Cs2KLaI6 in Fm-3m / r2SCAN+D3(BJ) / one-third of the trace of the high-frequency dielectric tensor 3.026 / isotropically averaged refractive index n(λ → ∞) 1.740 / refractive index difference n_e − n_o 0.000
AlNaSe2 in I-42d / r2SCAN / one-third of the trace of the high-frequency dielectric tensor 4.303 / isotropically averaged refractive index n(λ → ∞) 2.074 / refractive index difference n_e − n_o 0.003
In2MgS2Te2 in C2 / r2SCAN / one-third of the trace of the high-frequency dielectric tensor 6.180 / isotropically averaged refractive index n(λ → ∞) 2.486